First-principles data

formula	symmetry	theory	result
rhombohedral Sc-Pd compound Sc3Pd4	R-3, No. 148	r2SCAN meta-GGA	reflectance dip wavelength 410 nm; R_min at the reflectivity dip 40 %
tetragonal titanium nickel ruthenium boride (Ti9Ni2Ru18B8)	P4/mbm, No. 127	r2SCAN meta-GGA	ΔE_f -0.57 eV per atom